Calculated properties

Formula & Theory & Remark & Calculated pressure [GPa] \\
\hline
amorphous Si74H20N6 at 2.265 g/cm³ & r2SCAN+rVV10 & a learned potential made the glass & 2.7 \\
melt-quenched amorphous N$_{0.38}$Si$_{0.32}$H$_{0.3}$ (2.261 g/cm3) & r2SCAN+rVV10 & a learned potential made the glass & -0.2 \\
melt-quenched amorphous H$_{0.32}$N$_{0.31}$B$_{0.22}$Si$_{0.15}$ (2.492 g/cm3) & r2SCAN+rVV10 & a learned potential made the glass & 8.3 \\